Simulation summary

1. Pt₂Pd₂Zn (Immm): hybrid DFT (HSE06) D(E) averaged from about 0.2 eV below to about 0.2 eV above EF 0.582 states/eV per atom
2. Sn₂Si₅Ge₇ (P1), neutral point defect Si_{Sn} (site 1 of 2), 28-atom host supercell: evGW@r2SCAN computed largest eigenvalue gap in the neighborhood of the Fermi level 0.953 eV, computed energy separation between the highest filled and lowest empty states 0.953 eV
3. γ-Nb₄N₃ (I4/mmm): DFT (r2SCAN) phonon contribution to the resistivity at T = 300 K along the best-conducting axis 33.17 μΩ cm
4. Am5Tc2O12 (C2/m): DFT (r2SCAN) cell volume per atom 14 Å3/atom
5. Rb2NaTlP2 (Ibam): r2SCAN+rVV10 shifted to the HSE06 gap computed energy difference ΔE (absorption onset minus band gap) 0.21 eV, optical absorption edge at 10 μm⁻¹ (direct transitions only) 1.97 eV, direct-transition absorption coefficient α(589 nm) 12 per μm, limiting efficiency of a 0.5-micrometre-thick solar cell based on the direct absorption spectrum 27.5 %
6. Ti4NbGa3 (I4/mcm): DFT (r2SCAN) Fermi-level DOS projected onto Ti 3d orbitals (per eV per Ti atom) 0.94, Fermi-level DOS projected onto Nb 4d orbitals (per eV per Nb atom) 0.77, Fermi-level DOS projected onto Ga 4s orbitals (per eV per Ga atom) 0.014, Fermi-level DOS projected onto Ga 4p orbitals (per eV per Ga atom) 0.15
7. Fe₃GeO₄ (I4̄2m), external pressure of 6 GPa: LDA+U (remark: not the ground state) D(E) averaged from about 0.2 eV below to about 0.2 eV above EF 0.357 states/eV per atom, spin polarization around the Fermi energy -100 %, max. atomic spin moment ms 3.837 Bohr magnetons
8. Pd2Ag2Al (I4/mmm): DFT (r2SCAN) incompressibility 135 GPa
9. Ni₂SnSb (Pmmn): DFT (r2SCAN) cell volume per atom 17 Å3/atom
10. MgPdCu4 (F-43m): DFT (r2SCAN) shortest Cu–Cu bond length 2.41 angstrom, distance between the nearest magnesium and copper atoms 2.82 angstrom, distance between the nearest palladium and copper atoms 2.82 angstrom
11. Ti₂N₂S (P6₃/mmc): DFT (r2SCAN) reflectivity for light of wavelength 450 nm 43 %, reflectivity for light of wavelength 550 nm 42 %, reflectivity for light of wavelength 633 nm 41 %, reflectivity for light of wavelength 650 nm 41 %
12. antifluorite sodium sulfide: DFT (r2SCAN) phonon free energy at 50 K 32 meV atom⁻¹, phonon free energy at 100 K 30 meV atom⁻¹, phonon free energy at 200 K 13 meV atom⁻¹, phonon free energy at 298 K -14 meV atom⁻¹, phonon free energy at 600 K -141 meV atom⁻¹, phonon free energy at 1000 K -369 meV atom⁻¹
13. HfAlOxNy glass (Hf:Al = 95:5, O:N = 86:14): r2SCAN+rVV10 (remark: a learned potential made the glass) harmonic cV at 500 K 0.316 J g⁻¹ K⁻¹, harmonic cV at 600 K 0.327 J g⁻¹ K⁻¹
14. TlAgS₂ (I4̄2d), temperature: 300: Boltzmann equation in PET-MAD, on a structure that the potential relaxed and DFT didn't relative weight of the Wigner coherence term in κ_lat at 300 K (BTE with an ML interatomic potential) 8.00 %, fractional four-phonon scattering rate Γ4/Γ_tot of heat-carrying phonons at 300 K from the Boltzmann transport equation (BTE) using an ML interatomic potential 38.0 %, MFP below which phonons contribute 50% of κ_lat at 300 K (ML potential, BTE) 43.0 nm, BTE-calculated a-axis lattice thermal conductivity κL at T = 300 K using a machine learning potential (MLP) 1.31 W m-1 K-1, b-axis lattice thermal conductivity at 300 K (machine-learned interatomic potential, phonon BTE) 1.31 W m-1 K-1, lattice thermal conductivity along [001] at 300 K obtained by solving the BTE with MLIP force constants 1.43 W m-1 K-1
15. Hf₂GaN (R3̄m): DFT (r2SCAN) 400–700 nm absorption cross section per volume of a sphere in water in the small-particle limit 13 μm²/μm³, 700–1350 nm absorption cross section per volume of a sphere in water in the small-particle limit 4.7 μm²/μm³
16. AgIn0.75Bi0.25Se2 (R-3m), random alloy: DFT (r2SCAN) cell volume per atom 23 Å3/atom
17. NaVO(AsO₄) (P2₁/c): r2SCAN+U rigidity modulus 50 GPa, modulus of elasticity in tension 126 GPa
18. CaLa₃Y₃Se₈ (R3̄m): r2SCAN+rVV10 Drude plasma frequency 3.88 eV, Fermi velocity vF (rms) 7.39 ×10⁵ m/s, λ × ρ0 25.3 ×10⁻¹⁶ Ω m², ħω_p,min 3.77 eV, max. plasma freq. 3.94 eV, ρλ along the most favorable axis 24.8 ×10⁻¹⁶ Ω m²
19. Ni2FeTe6 (C2/m): r2SCAN+rVV10 mean Bader atomic volume of nickel 12.6 Å³, mean Bader atomic volume of iron 12.1 Å³, mean Bader atomic volume of tellurium 28.4 Å³
20. (1 0 0)-oriented Mn₃Au₁₁ surface (C2/m), terminated by 2 Au over 2 Au and MnAu: DFT (r2SCAN) direction-averaged surface stress (tensile positive) 1.1 N/m
21. Hf6CoZn5 (Immm): DFT (r2SCAN) N(EF) including spin-orbit coupling 0.49 per eV per atom, cohesive energy Ec including the spin-orbit interaction 4.26 eV/atom
22. Sc₄Pt₂CuZn (R3̄m): MACE-MPA-0 (machine-learned potential) isotropic shear modulus μ (Hill approximation) 42.12 GPa, polycrystalline Young's modulus (Hill) 110.6 GPa, C11 160.0 GPa, C12 71.87 GPa, C13 64.88 GPa, C33 164.3 GPa
23. CaAuIn₄ (Cmcm): DFT (r2SCAN) real part of the dielectric constant at a wavelength of 633 nm -16, absorptive part ε2 of the complex permittivity for 633 nm light 26
24. gallium niobate (Pnc2), at a temperature of 300 K: DFT (r2SCAN) intragranular κ_lat along the a axis (grain size 100 nm) 4.6 W m-1 K-1, lattice thermal conductivity along the b axis within a single 100 nm grain 4.1 W m-1 K-1, lattice thermal conductivity κL of an individual 100 nm crystallite along the c axis 2.7 W m-1 K-1
25. orthorhombic calcium zirconate, point defect F_{O}, 8d site (0.2, 0.56, 0.7), growth conditions most favorable to the defect: r2SCAN with HSE06 band edges (remark: further charges may be stable) energy of formation for net charge +1 with the electron chemical potential at the VBM -3.95 eV, energy of formation for net charge 0 with the electron chemical potential at the VBM 1.42 eV, energy of formation for net charge -1 with the electron chemical potential at the VBM 7.36 eV
26. MgLa₂CoC (P4/mmm), point defect B_{C}, on 1 of 6 sublattice sites: DFT (LDA) energy of substitution 0.5 eV
27. ordered SrSe₀.₇₅S₀.₂₅ (P4/mmm), point defect N_{Se}, Wyckoff position 2g (0, 0, 0.25): r2SCAN+rVV10 with HSE06 band edges E_ZPL (electron capture, initial charge 0) 1.64 eV, relaxation energy for electron capture in charge state 0 0.66 eV, average phonon energy for electron capture in charge state 0 19 meV, Huang–Rhys factor (lower bound) for electron capture in the 0 charge state 35.6, classical electron capture barrier for charge state 0 0.36 eV, emission peak energy for radiative electron capture in charge state 0 0.98 eV
28. CrPt₂ (Immm): hybrid DFT (HSE06) (remark: not the ground state; doubtful) D(E) averaged from about 0.2 eV below to about 0.2 eV above EF 0.536 states/eV per atom, average electron speed at the Fermi level 5.350 10⁵ m/s, isotropic shear modulus μ (Hill approximation) 138.2 GPa, polycrystalline Young's modulus (Hill) 356.2 GPa, polycrystalline Poisson's ratio ν (Hill average) 0.289, longitudinal sound speed in the polycrystalline material 5.123 km/s
29. ScPd₂Ga₄ (R3̄m), ε_[112̄0] = -2%, uniaxial: DFT (r2SCAN) cell volume per atom 17 Å3/atom
30. Al4AsSbBi2 (P2/m): DFT (PBEsol) a 6.808 angstrom, b-axis length 3.895 angstrom, c lattice constant 7.283 angstrom, ρ 6.522 g/cm³, mean NN distance 2.756 angstrom, angle between the a and c axes of the conventional cell 107.7 deg
31. CuSnF₆ (P1̄), at a temperature of 300 K: DFT (r2SCAN) phonon frequency below which 50% of the heat is carried for a grain size of 100 nm 64 cm⁻¹, phonon frequency below which 90% of the heat is carried for a grain size of 100 nm 218 cm⁻¹
32. Ba₃Sn₂ (P4₃2₁2), electrons as charge carriers: HSE06 with spin–orbit coupling thermopower at 300 K for a doping level of 1e+18 cm⁻³ -575 uV/K, thermopower at 300 K for a doping level of 1e+19 cm⁻³ -378 uV/K, thermopower at 300 K for a doping level of 1e+20 cm⁻³ -185 uV/K, thermopower at 300 K for a doping level of 1e+21 cm⁻³ -44 uV/K